First-principles data

crystal, symmetry, system, functional, result, expt.
La₂Y₃Mg₂, Cmmm, -, DFT-r2SCAN, ΔE_hull 64 meV per atom; cohesion energy 3.39 eV/atom; electronic density of states at the Fermi level N(EF) 0.95 per eV per atom; bare Sommerfeld coefficient 15.68 mJ/(mol K²); ρ 4.45 g/cm3, -
VSnS₃Se, Ima2, +1% biaxial strain in the (001) plane, PBEsol+DMFT, Sommerfeld coefficient γ 24.882 mJ/(mol K²), -
LiVRuSi, F4̄3m, -, "r2SCAN, quasi-harmonic to first order, at constant pressure, with the electrons' part, if any", Cp(300 K) from r2SCAN 83.2 J/(mol K), -
Mn6Co5Ge, Cmmm, -, DFT-r2SCAN, ΔE_hull 43 meV per atom; cohesion energy 4.10 eV/atom; electronic density of states at the Fermi level N(EF) 0.56 per eV per atom; bare Sommerfeld coefficient 15.8 mJ/(mol K²); ρ 7.96 g/cm3, -
Ta₄NiCo, I422, -, PBEsol+DMFT, Sommerfeld coefficient γ 14.652 mJ/(mol K²), -
SrCaCu4Si4, Cmmm, -, PET-OMAD-S (machine-learned potential), mean coefficient of linear thermal expansion at T = 300 K 12.52 ×10⁻⁶ K⁻¹; average Grüneisen parameter at 300 K 1.419; CP(T = 300 K) 231.3 J/(mol K); 298.15 K entropy 289.9 J/(mol K), -
Ca₃Cu₄Sn₄, C2/m, -, DFT-r2SCAN, ΔE_hull 46 meV per atom; cohesion energy 3.55 eV/atom; electronic density of states at the Fermi level N(EF) 0.45 per eV per atom; bare Sommerfeld coefficient 11.6 mJ/(mol K²); ρ 5.65 g/cm3; formation energy with SOC -0.383 eV/atom, -
La₈SiBi₃Te₄, R3̄m, -, r2SCAN+rVV10, ΔE_hull 14 meV per atom; cohesion energy 5.06 eV/atom; electronic density of states at the Fermi level N(EF) 0.44 per eV per atom; bare Sommerfeld coefficient 16.8 mJ/(mol K²); ρ 6.86 g/cm3; formation energy with SOC -1.537 eV/atom, -
double perovskite Ba₂ZnOsO₆, -, -, DFT-r2SCAN, ΔE_hull 0.0 meV per atom; cohesion energy 5.22 eV/atom; electronic density of states at the Fermi level N(EF) 0.54 per eV per atom; bare Sommerfeld coefficient 12.8 mJ/(mol K²); ρ 7.85 g/cm3; formation energy with SOC -2.153 eV/atom, -
CrIr₂Zn, P4/mmm, -, DFT-r2SCAN, ΔE_hull 20 meV per atom; cohesion energy 5.06 eV/atom; electronic density of states at the Fermi level N(EF) 0.58 per eV per atom; bare Sommerfeld coefficient 5.44 mJ/(mol K²); ρ 15.33 g/cm3; formation energy with SOC -0.246 eV/atom, -
CaZnF₄, I4₁/a, -, "r2SCAN, harmonic, at constant volume", harmonic phonon specific heat Cph at 298 K using the r2SCAN functional 129.0 J/(mol K), -
Ba₃CoScO₆, R3̄c, -, r2SCAN+U, Cv(50 K) 43 J/(mol K); Cv(100 K) 103 J/(mol K); Cv(200 K) 188 J/(mol K); Cv(298 K) 227 J/(mol K); Cv(600 K) 261 J/(mol K); Cv(1000 K) 270 J/(mol K), -
L21 Co₂FeGe, -, -, DFT-r2SCAN, Cv(50 K) 12.8 J/(mol K); Cv(100 K) 49.6 J/(mol K); Cv(200 K) 82.0 J/(mol K); Cv(298 K) 91.2 J/(mol K); Cv(600 K) 97.6 J/(mol K); Cv(1000 K) 98.8 J/(mol K), -
TiNb₂Ge₂ (100), P4/mbm, 6.7 Å film, PBEsol+DMFT, Sommerfeld coefficient γ 18.215 mJ/(mol K²), -
La₂Pd₉Al₁₆, Immm, -, DFT-r2SCAN, ΔE_hull 0.0 meV per atom; cohesion energy 4.59 eV/atom; electronic density of states at the Fermi level N(EF) 0.26 per eV per atom; bare Sommerfeld coefficient 16.5 mJ/(mol K²); ρ 6.08 g/cm3, -
omega-phase Nb, -, -, PBEsol+DMFT, Sommerfeld coefficient γ 2.597 mJ/(mol K²), "Nb (Im-3m): Sommerfeld coefficient = 7.8 mJ/(mol K²) (normal state, critically selected value, low-temperature calorimetry)"
CaCuSF, P4/nmm, -, DFT-r2SCAN, Cv(50 K) 23.2 J/(mol K); Cv(100 K) 53.6 J/(mol K); Cv(200 K) 82.0 J/(mol K); Cv(298 K) 90.8 J/(mol K); Cv(600 K) 97.6 J/(mol K); Cv(1000 K) 98.8 J/(mol K), -
YScZn₄, F4̄3m, -, DFT-r2SCAN, ΔE_hull 62 meV per atom; cohesion energy 2.72 eV/atom; electronic density of states at the Fermi level N(EF) 0.64 per eV per atom; bare Sommerfeld coefficient 9.00 mJ/(mol K²); ρ 6.19 g/cm3, -
Sc3TaS7, Cccm, -, "a learned potential, quasi-harmonic to first order, at constant pressure, without any electrons' part, on a structure that the potential relaxed and DFT didn't", constant-pressure heat capacity at 300 K from a machine-learning potential 246 J/(mol K), -
Y₃Co₃Sn, Cmcm, -, PBEsol+DMFT, Sommerfeld coefficient γ 25.802 mJ/(mol K²), -
ScIn₂AlN₄, I4̄, -, PET-OMAD-S (machine-learned potential), lowest zone-center optical phonon frequency (negative if imaginary) 130.5 cm^-1; mean coefficient of linear thermal expansion at T = 300 K 3.358 ×10⁻⁶ K⁻¹; average Grüneisen parameter at 300 K 0.670; CP(T = 300 K) 148.08 J/(mol K); 298.15 K entropy 147.28 J/(mol K), -
La₆As₃P₂Se, C2/m, -, r2SCAN+rVV10, ΔE_hull 7 meV per atom; cohesion energy 5.64 eV/atom; electronic density of states at the Fermi level N(EF) 0.20 per eV per atom; bare Sommerfeld coefficient 5.6 mJ/(mol K²); ρ 5.80 g/cm3, -
La₂ZnGa₄Al₃, P4̄m2, -, DFT-r2SCAN, ΔE_hull 34 meV per atom; cohesion energy 3.68 eV/atom; electronic density of states at the Fermi level N(EF) 0.28 per eV per atom; bare Sommerfeld coefficient 6.7 mJ/(mol K²); ρ 5.74 g/cm3, -
CuMg₂InSe₄, Cm, -, r2SCAN+rVV10, Cv(50 K) 69.6 J/(mol K); Cv(100 K) 128.0 J/(mol K); Cv(200 K) 173.6 J/(mol K); Cv(298 K) 187.2 J/(mol K); Cv(600 K) 196.0 J/(mol K); Cv(1000 K) 198.4 J/(mol K), -